With PBEsol, we obtain for LiHF₂ (lithium bifluoride) (R3̄m, #166) an entropy (298.15 K) of 66.20 J/(mol K). When it is measured, the standard entropy is 17 cal/(mol K) (298 K).